Computed values

Crystal; Symmetry; Method; Result
CaCd2P2; P-3m1; DFT-PBE; unit-cell volume (Z = 1) 113.9 Å³
c-BN; -; HSEsol; cell volume (8 atoms) 46.08 Å³
In2HfSe3; P21/m; r2SCAN+rVV10; cell volume (12 atoms) 322.4 Å³
Li2In2SiSe6; Cc; DFT-PBE; "volume of the conventional unit cell 1168 Å³; number of atoms in the cell 44"
YRu2Cd3; P6/mmm; PET-OMat-S (machine-learned potential); "volume of the unit cell 123.1 Å³; number of formula units Z 1; volume per atom 20.51 Å³"
CdSiH3F3; Pmmm; DFT-PBE; unit cell volume (Z = 1) 117.7 Å³
BaSrAu2Ga2Sn4; Amm2; hybrid DFT (HSE06); cell volume V (20 atoms) 515.8 Å³
Sr2Au; I4/mmm; SevenNet-l3i5 (machine-learned potential); "unit cell volume (Z = 2) 219.6 Å³; volume per atom 36.60 Å³"
ZnWSiN4; R3; DFT (r2SCAN); unit-cell volume (hexagonal axes, 126 atoms) 1635 Å³
Si3Ge5; Amm2; PET-MAD-S 1.6 (machine-learned potential); "unit-cell volume 367.7 Å³; number of formula units Z 2"
ordered InP0.5Sb0.5; P3m1; PET-OMAD-S (machine-learned potential); "volume of the unit cell 119.0 Å³; number of atoms in the cell 4"
Pb2HfNbO6; P4/mmm; DFT-PBEsol; "cell volume V 135.2 Å³; number of atoms in the cell 10"
K2Ni2CoO6; C2/m; r2SCAN+U; "unit cell volume 267.1 Å³; number of formula units Z 2"
Mg2PbHg4Se7; R3m; SG4; "unit cell volume (hexagonal axes) 1232 Å³; number of formula units Z 3"
K2CuOsO6; I4/mmm; r2SCAN+U; cell volume V (Z = 2) 253.2 Å³
Ga2Al6As6BiSb; Cm; DFT (r2SCAN); "volume of the conventional unit cell 790.2 Å³; number of atoms in the cell 32; volume per atom 24.69 Å³"
Sn3P4; P-43m; PET-OMat-S (machine-learned potential); "volume of the unit cell 180.7 Å³; number of atoms in the cell 7"
Al3GaP2As2; I4/mmm; GFN1-xTB (tight binding); "unit cell volume 275.2 Å³; number of formula units Z 2; volume per atom 17.20 Å³"
Hf2TaN4; I4/mmm; DFT (r2SCAN); volume of the conventional unit cell (14 atoms) 169.8 Å³
AlB2-type CrB2; P6/mmm; DFT-PBEsol; "unit cell volume 22.14 Å³; number of atoms in the cell 3"
NaCo4GeO10; C2/m; DFT (r2SCAN); "unit cell volume 386.2 Å³; number of formula units Z 2"
AcGe; Cmcm; DFT (r2SCAN); "cell volume 242.2 Å³; number of atoms in the cell 8; volume per atom 30.27 Å³"
Ge2P2Te5; P-3m1; r2SCAN+rVV10; "cell volume V 235.5 Å³; number of atoms in the cell 9"
CdZn3S4; Pmm2; DFT-PBEsol; "unit-cell volume 163.7 Å³; number of formula units Z 1"
SiGeO4; I-4; DFT (r2SCAN); "unit-cell volume 183.1 Å³; number of formula units Z 2"
CdZn2Se3; P3m1; DFT (LDA); "cell volume V 141.7 Å³; number of atoms in the cell 6"
Y2CoPdC; P4/mmm; BEEF-vdW; "cell volume V (Z = 1) 89.69 Å³; volume per atom 17.94 Å³"
Cs4Si2As3P; Cm; hybrid DFT (HSE06); "volume of the conventional unit cell (20 atoms) 714.7 Å³; volume per atom 35.74 Å³"
CCl4; I-42m; SevenNet-l3i5+D3(BJ) (machine-learned potential); unit cell volume (Z = 2) 254.4 Å³
PtZn3; I4/mmm; CHGNet 0.3.0 (machine-learned potential); "volume of the conventional unit cell 235.3 Å³; number of atoms in the cell 16"
Tl2YNpCl8; P2/m; r2SCAN+rVV10; unit cell volume (12 atoms) 383.9 Å³
Pt2MgGa2; Cm; DFT-PBEsol; "conventional cell volume 166.6 Å³; number of formula units Z 2; volume per atom 16.66 Å³"